compound & symmetry & system & method & cubic force at classical thermal amplitudes (% of harmonic) & four-phonon scattering as a percentage of all scattering of heat-carrying phonons & tunnelling contribution as a percentage of thermal conductivity \\
\hline
InTa$_7$O$_{19}$ & P$\bar{6}$c2, no. 188 & at 300 kelvin & r2SCAN & 12 & 15 & 56 \\
Ca4GeP4 & P42/nmc & at 600 K & r2SCAN & 27 & 10 & 18 \\
SbO(AsO4) & P212121 & at 600 K & r2SCAN & 20 & 19 & 16 \\
CaAl$_2$Te$_4$ & P4/nbm, no. 125 & at 600 kelvin & r2SCAN+rVV10 & 25 & 20 & 15 \\
Ca$_4$TaN$_4$ & P$\bar{1}$, no. 2 & at 300 kelvin & r2SCAN & 15 & 4 & 7 \\
ErBi$_2$O$_4$Br & P4/mmm, no. 123 & at 600 kelvin & r2SCAN & 21 & 16 & 10 \\
AgCuIn$_2$Sn$_2$S$_8$ & Imm2, no. 44 & at 300 kelvin & r2SCAN & 19 & 13 & 17 \\
Ni(VO)2(PO4)2 & P21/c & at 600 K & r2SCAN+U & 19 & 16 & 23 \\
MgMnN$_2$ & R$\bar{3}$m, no. 166 & at 600 kelvin & r2SCAN & 17 & 9 & 3 \\
BaP$_3$ & C2/m, no. 12 & at 600 kelvin & r2SCAN+rVV10 & 25 & 9 & 8 \\
BaSn(PO$_4$)$_2$ & P$\bar{3}$, no. 147 & at 600 kelvin & r2SCAN & 19 & 26 & 31 \\
monoclinic zinc tungstate & - & at 600 kelvin & r2SCAN & 20 & 15 & 23 \\
spinel zinc cobaltite & - & at 600 kelvin & r2SCAN+U & 18 & 9 & 2 \\
Ba3OSe2 & C2/c & at 300 K & r2SCAN+rVV10 & 21 & 15 & 37 \\
Tb$_7$MnI$_{12}$ & R$\bar{3}$, no. 148 & at 300 kelvin & r2SCAN+rVV10 & 21 & 8 & 13 \\
Hg3AsS4Cl & P63mc & at 300 K & r2SCAN+rVV10 & 21 & 40 & 22 \\
kesterite-type copper zinc silicon selenide & - & at 300 kelvin & r2SCAN & 20 & 14 & 2 \\
GeAsTe & Pnna, no. 52 & at 300 kelvin & r2SCAN+rVV10 & 17 & 11 & 3 \\
CrAu$_4$ & I4/m, no. 87 & at 300 kelvin & r2SCAN & 22 & 13 & 8 \\